When an interstitial hydrogen atom in amorphous AlN (averaged over sites, EF = E_VBM, relative to H₂ molecules) is calculated with HSE06 (remark: this method failed its lab check in oxides; a learned potential made the glass; the carrier often lies away from the defect), the defect formation enthalpy in charge state 0 is 0.39 eV.
When Zr on Hf's site in amorphous HfAl2O5 (mean over sites, Fermi level at the valence band's top, against ω-Zr and hcp Hf) is calculated with r2SCAN (remark: the same calculation in HSE06 failed its lab check; a learned potential made the glass), the defect formation enthalpy in charge state +1 is 0.06 eV, the defect formation enthalpy in charge state 0 is 0.18 eV and the defect formation enthalpy in charge state -1 is 4.61 eV.
We ran HSE06 on the neutral fluorine vacancy in strontium fluoride (fluorite-type, net charge 0, unpaired electrons: 1) (remark: not checked against measurements) and found that its defect formation energy (DFE) w.r.t. one half of a free F₂ molecule is 6.77 eV.
When an arsenic atom occupying a titanium site in amorphous TiO₂ (averaged across sites, EF - E_VBM = 0 eV, reservoirs: black As and ω-Ti metal) is calculated with r2SCAN (remark: the same calculation in HSE06 failed its lab check; a learned potential made the glass), the defect formation enthalpy in charge state +1 is 4.45 eV, the defect formation enthalpy in charge state 0 is 7.23 eV and the defect formation enthalpy in charge state -1 is 8.98 eV.
We ran r2SCAN on an aluminum atom occupying a germanium site in amorphous GeO₂ (averaged over sites, Fermi level at the valence band maximum, referenced to fcc Al and bulk elemental Ge) (remark: the same calculation in HSE06 failed its lab check; a learned potential made the glass) and found that its defect formation enthalpy in charge state 0 is -1.22 eV and its defect formation enthalpy in charge state -1 is -0.38 eV.
We ran r2SCAN on F on N's site in amorphous Al3O3N (mean over sites, Fermi level at the valence band's top, against F2 molecules and N2 molecules) (remark: the same calculation in HSE06 failed its lab check in oxides; a learned potential made the glass) and found that its defect formation enthalpy in charge state +2 is -5.30 eV, its defect formation enthalpy in charge state +1 is -2.21 eV, its defect formation enthalpy in charge state 0 is 0.06 eV and its defect formation enthalpy in charge state -1 is 3.94 eV.
We ran r2SCAN on an interstitial nitrogen atom in amorphous Al₂O₃ (averaged over sites, EF = E_VBM, relative to N₂ molecules) (remark: the same calculation in HSE06 failed its lab check; a learned potential made the glass) and found that its defect formation enthalpy in charge state +1 is 3.28 eV, its defect formation enthalpy in charge state 0 is 4.09 eV, its defect formation enthalpy in charge state -1 is 6.00 eV, its defect formation enthalpy in charge state -2 is 8.22 eV and its defect formation enthalpy in charge state -3 is 10.96 eV.
We ran r2SCAN on a Schottky pair in NaF (rock-salt) and found that its formation energy for well-separated, fully charged defects is 3.05 eV.
We ran r2SCAN on As on Sn's site in amorphous SnO2 (mean over sites, Fermi level at the valence band's top, against black As and grey Sn) (remark: the same calculation in HSE06 failed its lab check; a learned potential made the glass) and found that its defect formation enthalpy in charge state +1 is 0.22 eV, its defect formation enthalpy in charge state 0 is 2.40 eV and its defect formation enthalpy in charge state -1 is 3.78 eV.
We ran HSE06 on interstitial oxygen in amorphous Al₂SiO₅ (averaged over sites, EF = E_VBM, relative to O₂ molecules) (remark: this method failed its lab check; a learned potential made the glass; HSE06 spreads holes too much in silica) and found that its defect formation enthalpy in charge state +1 is 0.02 eV, its defect formation enthalpy in charge state 0 is 1.11 eV, its defect formation enthalpy in charge state -1 is 3.55 eV and its defect formation enthalpy in charge state -2 is 5.52 eV.
We ran r2SCAN on a titanium atom occupying a zirconium site in amorphous ZrO₂ (site-averaged, EF = E_VBM, chemical potentials referenced to ω-Ti and ω-Zr) (remark: the same calculation in HSE06 failed its lab check; a learned potential made the glass) and found that its defect formation enthalpy in charge state +1 is 1.37 eV, its defect formation enthalpy in charge state 0 is 1.54 eV, its defect formation enthalpy in charge state -1 is 4.66 eV and its defect formation enthalpy in charge state -2 is 8.56 eV.
When an interstitial potassium atom in amorphous Ga₂O₃ (site-averaged, EF at the VBM, referenced to bcc K) is calculated with r2SCAN (remark: the same calculation in HSE06 failed its lab check; a learned potential made the glass), the defect formation enthalpy in charge state +1 is -2.78 eV.
We ran HSE06 on an interstitial chlorine atom in amorphous Nb₂O₅ (averaged over sites, EF = E_VBM, relative to Cl₂ molecules) (remark: this method failed its lab check; a learned potential made the glass) and found that its defect formation enthalpy in charge state +1 is -1.33 eV, its defect formation enthalpy in charge state 0 is 1.26 eV and its defect formation enthalpy in charge state -1 is 2.64 eV.
We ran r2SCAN on interstitial Cl in amorphous MgAl2O4 (mean over sites, Fermi level at the valence band's top, against Cl2 molecules) (remark: the same calculation in HSE06 failed its lab check; a learned potential made the glass) and found that its defect formation enthalpy in charge state +1 is 0.76 eV, its defect formation enthalpy in charge state 0 is 1.24 eV and its defect formation enthalpy in charge state -1 is 1.71 eV.
When a nitrogen atom occupying an oxygen site in amorphous LaAlO₃ (average over sites, Fermi level at the valence band maximum, referenced to the N₂ and O₂ molecules) is calculated with r2SCAN (remark: the same calculation in HSE06 failed its lab check; a learned potential made the glass), the defect formation enthalpy in charge state +1 is 4.35 eV, the defect formation enthalpy in charge state 0 is 5.40 eV and the defect formation enthalpy in charge state -1 is 6.64 eV.
We ran r2SCAN on an interstitial chlorine atom in amorphous Hf₂Si₂N₂O₅ (averaged over sites, EF = E_VBM, relative to Cl₂ molecules) (remark: the same calculation in HSE06 failed its lab check in oxides; a learned potential made the glass) and found that its defect formation enthalpy in charge state +1 is -0.16 eV, its defect formation enthalpy in charge state 0 is 0.45 eV and its defect formation enthalpy in charge state -1 is 1.07 eV.